{"formula": "TaAu4", "sg": "I4/m", "xc": "r²SCAN", "total magnetic moment [μB per formula unit]": 0.00}
{"formula": "La3Zn8", "sg": "Immm", "xc": "GGA-PBE", "total magnetic moment [μB per formula unit]": 0.00}